DFT results

With GGA-PBEsol, we obtain for hcp Li in P63/mmc a unit-cell volume of 40.42 Å³ and a number of atoms in the cell of 2.

Calculations on α-Ti in No. 194 with spline MEAM (force field) yield a unit-cell volume of 34.79 Å³ and a number of atoms in the cell of 2.

With r²SCAN, we obtain for K2Ti4O9 in C2/m a unit cell volume (60 atoms) of 797.4 Å³.

Calculations on InNbS2Se2 in Pm with rev-vdW-DF2 yield a volume of the unit cell of 145.2 Å³ and a number of formula units Z of 1.

With GGA-PBE, we obtain for CsGeSe4Sm in No. 19 a cell volume of 928.8 Å³ and a number of formula units Z of 4.

With vdW-DF, we obtain for ReS4Sn in No. 8 (remark: doubtful: the cells may differ in a second way, such as a distortion that only some of them made, so their differences needn't come from the stated change) a unit cell volume (12 atoms) of 270.0 Å³.

Calculations on CuLiPt2 in No. 10 with r²SCAN yield a unit-cell volume (Z = 1) of 54.24 Å³.

Calculations on BiCuOTe in No. 129 with PET-OMAD-S (machine-learned potential) yield a cell volume of 152.4 Å³ and a number of atoms in the cell of 8.

With r2SCAN+rVV10, we obtain for F5Pa in No. 97 a conventional cell volume of 133.4 Å³ and a number of formula units Z of 2.

Calculations on Ba2Ge5Si3O18 in P-6 with r2SCAN+rVV10 yield a unit cell volume of 375.5 Å³, a number of formula units Z of 1 and a volume per atom of 13.41 Å³.

Calculations on Al2O5Zr in No. 63 with GGA-PBEsol yield a unit cell volume of 356.0 Å³ and a number of atoms in the cell of 32.

With MACE-MPA-0 (machine-learned potential), we obtain for FePd in No. 166 a unit cell volume (hexagonal axes, 6 atoms) of 84.51 Å³ and a volume per atom of 14.09 Å³.

With Tersoff (force field), we obtain for GeSi9 in No. 160 a cell volume V (hexagonal axes, 30 atoms) of 608.2 Å³ and a volume per atom of 20.27 Å³.

Calculations on ClNa with RPBE yield a cell volume (Z = 4) of 200.4 Å³.

With GGA-PBEsol, we obtain for Cu2MoRu10W3 in No. 123 a cell volume V of 219.1 Å³ and a number of formula units Z of 1.

With rev-vdW-DF2, we obtain for Br4PbSn in No. 10 a unit cell volume of 209.2 Å³ and a number of formula units Z of 1.